Simulation summary

[the Bethe-Salpeter equation (on r2SCAN's bands)] Li2 O1 S2 Si1 [Cmc2_1]: binding energy of the lowest singlet exciton by the Bethe-Salpeter equation = 0.743 eV, height of the first bright exciton above the lowest singlet = 359 meV, separation of the lowest singlet from the first that isn't dark = 359 meV, total oscillator strength of the first bright exciton = 0.20 per nm³, best-polarised oscillator strength of the first bright exciton = 0.6 per nm³, height of the lowest singlet exciton above the lowest triplet = 267.3 meV
[the Bethe-Salpeter equation (on r2SCAN's bands)] As1 O5 V1 [P4/n]: binding energy of the lowest singlet exciton by the Bethe-Salpeter equation = 1.293 eV, separation of the lowest singlet from the first that isn't dark = 0.000 meV, height of the lowest singlet exciton above the lowest triplet = 463.7 meV